First-principles data

crystal & symmetry & functional & result \\
\hline
cubic Fr$_{2}$MoAgI$_{6}$ & Fm$\bar{3}$m, #225 & HSE06 & volume of the conventional unit cell (40 atoms) 1644 Å³; volume per atom 41.09 Å³ \\
tetragonal ZnAu$_{2}$O$_{2}$ & I4/mmm, #139 & r2SCAN & conventional cell volume 408.2 Å³; number of formula units Z 4 \\
hexagonal MoB$_{2}$ & P6$_{3}$/mmc, #194 & r2SCAN & unit cell volume 57.30 Å³; number of atoms in the cell 6 \\
tetragonal TiNbMoZn & P4mm, #99 & MS0 & volume of the unit cell (Z = 1) 63.70 Å³ \\